Calculated properties

Formula	Symmetry	Theory	Result
Sc$_4$BiSb$_2$Te	P2/m, no. 10	r2SCAN+rVV10	unit cell volume 204.3 Å³; number of atoms in the cell 8
Co4GeSi3	P21	r²SCAN	conventional cell volume (16 atoms) 187.5 Å³
K$_2$NaLiAu$_4$S$_4$	Imm2, no. 44	GGA-PBE	unit-cell volume (24 atoms) 659.3 Å³; volume per atom 27.47 Å³
LiPdCd$_3$	Cmcm, no. 63	r²SCAN	unit cell volume 357.0 Å³; number of atoms in the cell 20
MgSnF$_6$	P312, no. 149	vdW-DF2	conventional cell volume 105.4 Å³; number of atoms in the cell 8
CsBaBiCl$_6$	P-31c, no. 163	r2SCAN+rVV10	cell volume (Z = 2) 691.9 Å³
Ru$_2$Pt$_2$GeSi$_3$	Pm, no. 6	SevenNet-0 (machine-learned potential)	unit cell volume 119.6 Å³; number of formula units Z 1
Pb2SnF6	P4/nmm	r²SCAN	cell volume (Z = 2) 299.0 Å³
Al$_2$NO	R-3m, no. 166	GGA-PBEsol	cell volume (hexagonal axes, 12 atoms) 114.5 Å³; volume per atom 9.542 Å³
CsKH$_2$I$_4$	I422, no. 97	PET-MAD-S 1.6 (machine-learned potential)	volume of the unit cell 621.9 Å³; number of formula units Z 2; volume per atom 38.87 Å³
Ag$_2$CdSnSe$_2$Te$_2$	C2, no. 5	optPBE-vdW	unit cell volume (Z = 2) 514.8 Å³; volume per atom 32.17 Å³
Ti$_3$V$_3$C$_2$N$_4$	C2/m, no. 12	GGA-PBE	unit cell volume (24 atoms) 224.1 Å³
HfRu3B	Pm-3m	HSE	cell volume (Z = 1) 67.66 Å³; volume per atom 13.53 Å³
Sc4FeSeS2	P2/m	GGA-PBEsol	conventional cell volume 144.0 Å³; number of formula units Z 1; volume per atom 18.01 Å³
wurtzite AlP	P6$_3$mc, no. 186	GGA-PBE	unit cell volume 83.45 Å³; number of formula units Z 2
Pt$_7$In$_3$	C2/m, no. 12	SevenNet-0 (machine-learned potential)	unit cell volume (Z = 2) 340.4 Å³
TbFe₄B	P6/mmm	r²SCAN	volume of the unit cell (12 atoms) 157.4 Å³
CuAg3SO	R3m	MACE-MPA-0 (machine-learned potential)	unit-cell volume (hexagonal axes, 18 atoms) 375.9 Å³; volume per atom 20.89 Å³
YCuTe$_2$	P-3m1, no. 164	r²SCAN	unit cell volume 104.5 Å³; number of atoms in the cell 4
WCuAl	Fmmm, no. 69	optPBE-vdW	conventional cell volume (Z = 8) 352.0 Å³
Li$_2$MgIn	Fm-3m, no. 225	GGA-PBEsol	volume of the unit cell (16 atoms) 292.0 Å³
V$_2$CrAl	F-43m, no. 216	r²SCAN	unit cell volume (16 atoms) 226.6 Å³
Co$_2$PtPd	Pmmm, no. 47	SevenNet-0 (machine-learned potential)	unit cell volume 53.90 Å³; number of atoms in the cell 4
La$_3$Ni$_2$Rh$_4$	P-1, no. 2	r²SCAN	unit cell volume 320.8 Å³; number of formula units Z 2